| compound | symmetry | system | functional | isomeric shift of Sn referred to CaSnO3 or SnO2 [mm/s] | Sn quadrupole splitting [mm/s] | electric field gradient Vzz at Sn [×10²¹ V/m²] | asymmetry parameter η of the Sn EFG tensor |
|---|---|---|---|---|---|---|---|
| LaPt4Sn12 | Im-3, #204 | 119Sn Mössbauer spectroscopy | r²SCAN | 2.12 | -0.88 | 9.68 | 0.78 |
| In5SnBi2 | Pbam, #55 | 119Sn Mössbauer spectroscopy | r2SCAN+rVV10 | 2.93 | -0.37 | 4.41 | 0.05 |